Compound  Symmetry  Functional  Remark  Net magnetic moment [μB per formula unit]
dolomite-type BaTi(BO3)2  R-3  hybrid DFT (HSE06)  -  0.00
UPO  No. 129  DFT (r2SCAN)  another spin order may be lower  2.57
bismuth chromium oxide (BiCrO3)  No. 62  hybrid DFT (HSE06)  -  0.00
titanium niobium oxide (TiNbO4)  No. 29  DFT (r2SCAN)  another spin order may be lower  0.98
lanthanum bismuth oxide (LaBiO3)  No. 161  r²SCAN+rVV10  -  0.00
C14H24N2NiO15P4  C2/c  HSE06+SOC  another spin order may be lower  2.00
Bi6Cu2ThO8Br8  No. 139  HSE06+D3  -  0.00
KTaSb2O6  No. 7  DFT (r2SCAN)  -  0.00
thallium gallium chloride (TlGaCl6)  No. 18  r²SCAN+rVV10  -  0.00
Co4Sb5As3  No. 1  DFT (r2SCAN)  -  0.00
gadolinium gallium hafnium nitride (Gd2GaHf3N3)  No. 63  DFT (r2SCAN)  -  0.00
Co3GeSi  No. 63  LDA (VWN)  another spin order may be lower  0.87
RbBa2Br5  I4/mcm  r²SCAN+rVV10  -  0.00
CrAu3 intermetallic  No. 221  PBEsol+SOC  not the ground state  0.00
Ba2Sr3Zn7  P-62m  DFT (r2SCAN)  -  0.52
Li4ReO4  I4/m  revTPSS  -  0.26